{"formula": "trigonal ordered HfS0.5Se1.5", "sg": "P-3m1, #164", "xc": "rVV10", "elastic constant C13 [GPa]": 10.86, "elastic constant C33 [GPa]": 42.18, "elastic constant C44 [GPa]": 10.58, "Poisson's ratio (Hill average)": 0.234}
{"formula": "trigonal InAl2As2Sb", "sg": "P3m1, #156", "xc": "PBEsol+D3", "elastic constant C13 [GPa]": 34.73, "elastic constant C33 [GPa]": 119.6, "elastic constant C44 [GPa]": 26.52, "Poisson's ratio (Hill average)": 0.287, "Vickers hardness (empirical estimate) [GPa]": 4.654, "longitudinal speed of sound in a polycrystal [km/s]": 4.732}